First-principles data

compound & space group & system & functional & result \\
\hline
FePd2O6 & - & neutral Fe vacancy in a sheet, 36-atom cell & PBEsol+SOC & net spin magnetization integrated over the cell 9.988 μ_B; maximum spin magnetic moment on a single atom 2.048 μ_B; max. abs. orbital moment on a single atom 0.039 μ_B \\
ScZrN$_{2}$ & P6$_{3}$/mmc, No. 194 & (10$\bar{1}$0) facet & r²SCAN & γ$_{surf}$ 1.8 J/m^2 \\
orthorhombic magnesium tin nitride & - & vacant nitrogen site, on the 4a site, fractional coordinates 0.09, 0.13, 0.38 & r2SCAN with HSE06 band edges & transition level ε(2+/+) measured from the VBM 0.20 eV; transition level ε(2+/+) measured down from the CBM 2.08 eV; transition level ε(+/0) measured from the VBM 2.19 eV; transition level ε(+/0) measured down from the CBM 0.08 eV \\
V(NH3)3F3 & P21/c & - & r2SCAN+U+rVV10 & E$_{VBM}$ − E$_{VBM}$(opposite spin) 2.57 eV; opposite-spin conduction band edge above the CBM 1.22 eV \\